First-principles data

| formula | space group | method | remark | magnetic moment [μB per formula unit] |
|---|---|---|---|---|
| InSCl | P21/m | r2SCAN+rVV10 | - | 0.00 |
| La4Ni2Ru | I-42d | r2SCAN+rVV10 | - | 0.00 |
| Hg3O5S | Cm | r2SCAN | - | 0.00 |
| B2CrIr2Ti | P-62m | PBE | - | 0.97 |
| Al4PtRh | P4/mmm | r2SCAN | - | 0.00 |
| CsGe2Pt2 | Fmmm | r2SCAN | - | 0.00 |
| Pa2CuAu3 | Imm2 | r2SCAN | - | 0.00 |
| NbO3Rb | Imma | r2SCAN+rVV10 | - | 0.00 |
| MnRh | Pm-3m | PBEsol | other calculations of this phase find no net moment | 4.05 |
| MnO6RhSr2 | P-3m1 | PBE+U | another spin order may be lower | 4.0 |
| AuCl | P2_1/m | r2SCAN+D4 | - | 0.00 |
| AuHf15O48Sr16 | P-1 | r2SCAN | the magnetic order is undecided | 1.00 |